Compound; Space group; System; Method; Remark; Result
Rh3Pt4; Immm; -; r²SCAN; -; N(EF) 1.54 per eV per atom
Pt(001) in contact with SnO2(110) (rutile structure); -; -; r2SCAN+rVV10; this method failed a lab check: a work of adhesion's change between two substrates; "ideal work of separation 1.70 J/m2; adhesion energy Wad (capped at twice the metal's surface energy) 1.70 J/m2; wetting angle 109 degrees"
Sr2Pd3Zn5; Ibam; -; r²SCAN; -; "volume-normalized absorption cross section of a small nanosphere in water (400–700 nm) 28 μm²/μm³; volume-normalized absorption cross section of a small nanosphere in water (700–1350 nm) 3.9 μm²/μm³"
K3(AsF6)Cl2; #12; -; r²SCAN; -; "average QTAIM charge of K 0.88 e; average QTAIM charge of As 3.26 e; average QTAIM charge of Cl -0.84 e; average QTAIM charge of F -0.71 e"
LaIrZn; #157; Al at the Zn position (AlZn), substituted fraction x = 1/9; GGA-PBEsol; -; substitution energy -0.7 eV
Ba2CaIr; Immm; -; r2SCAN+rVV10; -; "principal EFG component Vzz at the Ba site -2.49 ×10²¹ V/m²; absolute value of eQV_zz/h at the barium nucleus 14.2 MHz; highest NQR transition frequency for Ba 7.12 MHz; principal EFG component Vzz at the Ca site -5.07 ×10²¹ V/m²; asymmetry parameter of the electric field gradient at Ca 0.04"
Hf6PtTe2; #189; -; r²SCAN; -; ΔEf -0.6 eV/atom
ordered Ga0.25Al0.75P; #25; under biaxial strain of +0.75% in the (100) plane; HSE; -; computed minimum direct band gap 2.271 eV
calcium metavanadate (CaV2O6); #12; vacancy on the O sublattice (v_O), most favourable growth environment for this defect, position 4i, (x, y, z) = (0.09, 0, 0.73); r2SCAN with HSE06 band edges; further charges may be stable; "defect formation energy at the valence band maximum (q = +2) -3.10 eV; defect formation energy at the valence band maximum (q = +1) -0.86 eV"
magnesium thiogallate (MgGa2S4); #82; -; r²SCAN; -; ΔEf -1.1 eV/atom
NbCoRh2; #123; -; r²SCAN; -; maximum spin moment within an atomic sphere 1.65 μB
non-crystalline Ge30Sb10Se60; -; -; r2SCAN+rVV10; a learned potential made the glass; "harmonic vibrational heat capacity per unit mass at 100 K 0.216 kJ/(kg K); harmonic vibrational heat capacity per unit mass at 150 K 0.256 kJ/(kg K); harmonic vibrational heat capacity per unit mass at 200 K 0.275 kJ/(kg K); harmonic vibrational heat capacity per unit mass at 250 K 0.286 kJ/(kg K); harmonic vibrational heat capacity per unit mass at room temperature 0.292 kJ/(kg K); harmonic vibrational heat capacity per unit mass at 400 K 0.298 kJ/(kg K)"
Sr3PdBi2; #62; -; r2SCAN+rVV10; -; "Pd–Bi nearest-neighbor distance 2.86 Å; Sr–Pd nearest-neighbor distance 3.19 Å"
Cu2CoSiO5; C2/m; -; derived from displacements and Berry phases for the dielectric response (r2SCAN+U); -; lowest polar transverse optical phonon frequency ωTO 112 cm⁻¹
LaIn3S6; #11; neutral vacancy on the S sublattice (VS), under sulfur-rich conditions; r2SCAN+rVV10; -; E_form 2.1 eV
Sr3Au2Ge4; #12; -; r²SCAN; -; "shear modulus G 34.6 GPa; Young's modulus 86.7 GPa; Poisson's coefficient ν 0.25; mass density 6.89 g/cm3; bulk modulus 55.4 GPa; AU 0.38"
CuPd(110) in contact with C-terminated WC(0001) (tungsten carbide structure); -; -; r2SCAN+rVV10; -; "ideal work of separation 4.56 J/m2; adhesion energy Wad (capped at twice the metal's surface energy) 3.90 J/m2; wetting angle 0 degrees; film–substrate separation 1.54 Å"
RbTl2ScBr6; #148; -; r2SCAN+rVV10; -; "E_above_hull 45 meV atom⁻¹; cohesive energy of the solid 3.41 eV/atom; mass density 4.73 g/cm3; ΔHf (incl. SOC) -1.511 eV/atom"
Rb2AgVBr6; C2/m; -; HSE; -; magnitude of the largest V magnetic moment within atomic spheres 1.85 μB
La2Pd4Pt2Ge; #139; -; r²SCAN; -; "absolute value of eQV_zz/h at the palladium nucleus 137 MHz; highest NQR transition frequency for Pd 40.6 MHz; principal EFG component Vzz at the Ge site -2.39 ×10²¹ V/m²; asymmetry parameter of the electric field gradient at Ge 0.00; absolute value of eQV_zz/h at the germanium nucleus 11.3 MHz; highest NQR transition frequency for Ge 1.88 MHz"
ordered Mg0.25Zn0.75Se; #121; native Se interstitial (Se_i), at the chemical potential limit most favorable to the defect; r2SCAN with HSE06 band edges; -; "defect formation energy at the valence band maximum (q = +2) 1.29 eV; defect formation energy at the valence band maximum (q = +1) 1.49 eV; defect formation energy at the valence band maximum (q = 0) 1.88 eV; defect formation energy at the valence band maximum (q = -1) 5.02 eV; defect formation energy at the valence band maximum (q = -2) 7.68 eV"
Ti2PtAl5; Cmmm; -; PET-MAD-S 1.6 (machine-learned potential); -; ΔEf -0.7 eV/atom
Sr4AuZn3; #25; -; vdW-DF2; -; atomic volume 32 Å^3/atom
Hf3N; #167; -; r²SCAN; -; ΔEf -1.0 eV/atom
nickel arsenide (NiAs); #187; -; r²SCAN; -; "plasma frequency 5.35 eV; root mean square (RMS) electron velocity on the Fermi surface 5.29 ×10⁵ m/s; ρλ 9.77 ×10⁻¹⁶ Ω m²; smallest intraband plasma frequency 5.14 eV; maximum plasma frequency 5.46 eV; ρλ product along the best axis 9.62 ×10⁻¹⁶ Ω m²"
CsLa2CuSe4; Cmcm; -; r2SCAN+rVV10; -; "hole effective mass along the a axis 1.2 mₑ; hole eff. mass (c direction) 4.0 mₑ; hole effective mass along the b axis 12 mₑ"
Mg2Ge3O8; #12; -; r²SCAN; -; "bulk modulus divided by modulus of rigidity 2.50; longitudinal sound velocity 7.13 km/s; transverse sound velocity 3.64 km/s; mean acoustic wave velocity 4.08 km/s; Debye temperature θD 558 K; κL,min 1.7 W m-1 K-1"
SrCuBiS3; #63; neutral Cu-on-Sr antisite (CuSr), 36-atom host supercell, chemical potentials taken from the elemental phases; r2SCAN+rVV10; -; E_form 5.9 eV
La6PtAs2Se3; #12; -; r2SCAN+rVV10; -; "resistivity × MFP, worst axis 67.5 ×10⁻¹⁶ Ω m²; current spin polarization 11 %"
Hf3ON; #161; -; r²SCAN; -; ΔEf -1.9 eV/atom
NiHfW3O12; #148; -; HSE; the magnetic order is undecided; total magnetic moment per atom 0.1 Bohr magnetons per atom
HfZrON2; #107; -; r2SCAN shifted to the HSE06 gap; -; "refractive index at 589 nm (E ⊥ c) 2.42; refractive index n in the crystallographic c direction at λ = 589 nm 2.09"